First-principles data

F18 H3 Li2 Na1 Ti3 (P1, No. 1) by DFT (r2SCAN) => shear modulus 14 GPa, Young's modulus 30 GPa